Computed values

According to MACE-MPA-0+D3(BJ) (machine-learned potential), silicon(IV) oxide [P6322] has a cell volume of 188.6 Å³, a number of formula units Z of 4 and a volume per atom of 15.72 Å³.

According to HSE12s, V3Li [Cmmm] has a unit-cell volume (8 atoms) of 109.4 Å³.

At the r2SCAN meta-GGA level, Cs2(N3)Cl [P4/mmm] shows a conventional cell volume (Z = 1) of 162.9 Å³.

According to PET-OMAD-S+D3(BJ) (machine-learned potential), ZnMg2O3 [P-3m1] has a cell volume V of 55.60 Å³ and a number of formula units Z of 1.

At the PET-OMat-S (machine-learned potential) level, PbCoTh [P-62m] shows a unit cell volume (9 atoms) of 200.4 Å³ and a volume per atom of 22.27 Å³.

According to MACE-MPA-0 (machine-learned potential), Ga3Mn2Ti [Cmmm] has a unit-cell volume of 174.0 Å³ and a number of atoms in the cell of 12.

According to r2SCAN meta-GGA, alpha-CsReO4 [I41/amd] has a cell volume of 516.2 Å³ and a number of formula units Z of 4.

At the DFT (PBEsol) level, Al2Ga3InP6 [Cm] shows a unit-cell volume of 512.2 Å³ and a number of atoms in the cell of 24.

According to r2SCAN+rVV10, Na2Li4VSbS8 [P-4m2] has a unit-cell volume of 374.4 Å³, a number of formula units Z of 1 and a volume per atom of 23.40 Å³.

At the DFT (PBE) level, ZnCd3Se4 [P-43m] shows a volume of the unit cell of 225.7 Å³, a number of formula units Z of 1 and a volume per atom of 28.21 Å³.

At the r2SCAN meta-GGA level, ScRh2PtB [P4/mmm] shows a volume of the conventional unit cell (5 atoms) of 70.22 Å³ and a volume per atom of 14.04 Å³.

According to DFT (PBEsol), ZnHg5S4TeSe [Pm] has a cell volume of 315.7 Å³ and a number of atoms in the cell of 12.

According to r2SCAN meta-GGA, RbHf3N4 [R-3m] has a volume of the unit cell (hexagonal axes, Z = 3) of 328.6 Å³.

At the optB88-vdW level, Pd2BaP2 [I4/mmm] shows a unit cell volume of 195.5 Å³ and a number of formula units Z of 2.

According to PET-OMat-S (machine-learned potential), AlGa5N4P2 [Cm] has a unit-cell volume (24 atoms) of 341.9 Å³.

At the rSCAN level, aluminium nitride [F-43m] shows a unit cell volume of 83.40 Å³ and a number of formula units Z of 4.